Calculated properties

| Formula | Space group | Case | Functional | Mean isomer shift against Ir metal [mm/s] |
|---|---|---|---|---|
| Ti$_{6}$Ir$_{5}$Cu | Cmmm | recoil-free γ-ray resonance absorption by iridium-193 | r2SCAN | 1.55 |